Simulation summary

YSbS3 in P21/m / GGA-PBEsol / cell volume V (Z = 2): 223.0 Å³
Cu9Ag2AlNi3 in Cm / r²SCAN / conventional cell volume (30 atoms): 366.9 Å³
IrAl2 in P-62m / MACE-MPA-0 (machine-learned potential) / unit cell volume: 131.7 Å³ / number of formula units Z: 3
lithium aluminum disulfide in R3m / r²SCAN / unit-cell volume (hexagonal axes, Z = 3): 208.3 Å³